{"compound": "Ta3MoO6", "space_group": "R3", "method": "DFT-PBEsol", "unit cell volume (hexagonal axes, Z = 3) [Å³]": 333.4, "volume per atom [Å³]": 11.11}
{"compound": "Cu2MgSiTe4", "space_group": "I-42m", "method": "DFT-r2SCAN", "volume of the conventional unit cell (16 atoms) [Å³]": 443.7}
{"compound": "ZnGa2SiO6", "space_group": "P-3m1", "method": "PET-MAD-S 1.6+D3(BJ) (machine-learned potential)", "cell volume [Å³]": 107.0, "number of formula units Z": 1, "volume per atom [Å³]": 10.70}
{"compound": "KNaMoO4", "space_group": "Cmcm", "method": "DFT-r2SCAN", "volume of the conventional unit cell (28 atoms) [Å³]": 470.1}
{"compound": "Ca6MgNi", "space_group": "R-3m", "method": "DFT-r2SCAN", "unit-cell volume (hexagonal axes, Z = 3) [Å³]": 882.2}
{"compound": "La2SeF2Cl2", "space_group": "R-3m", "method": "DFT (LDA)", "unit cell volume (hexagonal axes) [Å³]": 447.8, "number of formula units Z": 3}
{"compound": "rock-salt ZrN", "method": "DFT-r2SCAN", "cell volume V (8 atoms) [Å³]": 96.45}
{"compound": "V5Ga4", "space_group": "P63/mcm", "method": "DFT-PBE", "unit cell volume [Å³]": 254.3, "number of formula units Z": 2, "volume per atom [Å³]": 14.13}
{"compound": "Hf2ZrTiO8", "space_group": "Pm", "method": "MACE-MPA-0 (machine-learned potential)", "unit cell volume [Å³]": 138.9, "number of formula units Z": 1}
{"compound": "TlCuSe2", "space_group": "I-42d", "method": "optB88-vdW", "volume of the unit cell [Å³]": 425.8, "number of atoms in the cell": 16, "volume per atom [Å³]": 26.61}
{"compound": "LiNiVF6", "space_group": "P42nm", "method": "r2SCAN+U", "unit cell volume [Å³]": 195.5, "number of formula units Z": 2, "volume per atom [Å³]": 10.86}
{"compound": "YAu4Li2", "space_group": "I4/mmm", "method": "PET-OMAD-S (machine-learned potential)", "unit cell volume (Z = 2) [Å³]": 248.1}
{"compound": "Ge3SnSi2N8", "space_group": "Pm", "method": "PET-MAD-S 1.6 (machine-learned potential)", "conventional cell volume [Å³]": 172.6, "number of formula units Z": 1}
{"compound": "hcp La", "method": "DFT-PBE", "unit cell volume [Å³]": 79.05, "number of atoms in the cell": 2}
{"compound": "LaInCdTeSe2", "space_group": "Pm", "method": "r2SCAN+rVV10", "unit cell volume [Å³]": 390.5, "number of atoms in the cell": 12}
{"compound": "AuCu2", "space_group": "P-3m1", "method": "EAM (force field)", "unit cell volume (Z = 1) [Å³]": 39.49}
{"compound": "high-pressure (VO)2P2O7", "method": "r2SCAN+U", "volume of the conventional unit cell (52 atoms) [Å³]": 595.4, "volume per atom [Å³]": 11.45}
{"compound": "CaAu2F8", "space_group": "P4/mcc", "method": "DFT-r2SCAN", "conventional cell volume (Z = 2) [Å³]": 354.4}
{"compound": "La2Pt2SiGe3", "space_group": "Amm2", "method": "DFT-PBEsol", "unit cell volume [Å³]": 325.2, "number of atoms in the cell": 16}
{"compound": "Sc2GaAlO6", "space_group": "R3", "method": "MACE-MPA-0+D3(BJ) (machine-learned potential)", "volume of the unit cell (hexagonal axes, 30 atoms) [Å³]": 308.5, "volume per atom [Å³]": 10.28}
{"compound": "TiFeCoAl", "space_group": "F-43m", "method": "DFT-r2SCAN", "unit cell volume (16 atoms) [Å³]": 191.2, "volume per atom [Å³]": 11.95}
{"compound": "ScZr2Zn9", "space_group": "R-3m", "method": "DFT-r2SCAN", "unit cell volume (hexagonal axes) [Å³]": 578.5, "number of formula units Z": 3, "volume per atom [Å³]": 16.07}
{"compound": "Hf4CN3", "space_group": "C2/m", "method": "vdW-DF-cx", "conventional cell volume (16 atoms) [Å³]": 188.7}
{"compound": "MoVN2", "space_group": "P-6m2", "method": "DFT-PBE", "unit cell volume [Å³]": 37.55, "number of formula units Z": 1, "volume per atom [Å³]": 9.388}
{"compound": "GeSiS4", "space_group": "I222", "method": "r2SCAN+rVV10", "unit cell volume [Å³]": 300.7, "number of formula units Z": 2}
{"compound": "Zr3SiC2", "space_group": "P63/mmc", "method": "DFT-r2SCAN", "volume of the conventional unit cell (12 atoms) [Å³]": 182.6, "volume per atom [Å³]": 15.22}
{"compound": "CuReO4", "space_group": "R3", "method": "DFT-r2SCAN", "cell volume (hexagonal axes, 54 atoms) [Å³]": 1142}
{"compound": "Ca2AuGa", "space_group": "Fm-3m", "method": "MACE-MPA-0 (machine-learned potential)", "unit-cell volume [Å³]": 395.3, "number of atoms in the cell": 16}
{"compound": "Ga2CS", "space_group": "I-42d", "method": "SevenNet-l3i5 (machine-learned potential)", "unit-cell volume (16 atoms) [Å³]": 258.8, "volume per atom [Å³]": 16.18}
{"compound": "RuCo2NiSi8", "space_group": "C2/m", "method": "MACE-MPA-0 (machine-learned potential)", "cell volume V (24 atoms) [Å³]": 326.9}
{"compound": "Ru2NiAl3", "space_group": "P4/mmm", "method": "SevenNet-0 (machine-learned potential)", "volume of the unit cell (6 atoms) [Å³]": 78.12}
{"compound": "Ra2FeWO6", "space_group": "I4/mmm", "method": "DFT-r2SCAN", "unit cell volume (20 atoms) [Å³]": 283.2}